compound	space group	system	theory	remark	result
A-La2O3	-	pair made of a F atom occupying an O lattice site and an O-site vacancy	HSE06	-	net spin moment (charge +3) 0 μB; net spin moment (charge +2) 1 μB; net spin moment (charge +1) 0 μB
diamond-cubic Ge	Fd-3m	In on Ge's site	HSE06	-	net spin moment (charge -1) 0 μB
alpha-quartz SiO2	-	pair made of a C atom occupying an O lattice site and a Zr atom occupying a Si lattice site	HSE06	-	net spin moment (charge 0) 2 μB
wurtzite AlN	P63mc	Ca on Al's site next to Li on Al's site	HSE06	the host may rearrange around Ca_Al–Li_Al(+1)	net spin moment (charge +1) 2 μB